LuVBi2 in I4mm, no spin
functional: r²SCAN+rVV10
volume per atom: 25.6 Å3/atom

orthorhombic ordered Rb0.25K0.75I in Cmmm, no. 65
functional: SevenNet-0 (machine-learned potential)
volume per atom: 48.0 Å3/atom